DFT results

When Al2 Se1 Si1 [I$\bar{4}$2d] is calculated with DFT-r2SCAN, the B/G is 1.82, the longitudinal wave velocity is 6.30 km/s, the transverse acoustic velocity is 3.55 km/s, the average sound speed v$_{avg}$ is 3.95 km/s, the Debye characteristic temperature is 411 K and the κ$_{min}$ is 0.91 W/mK.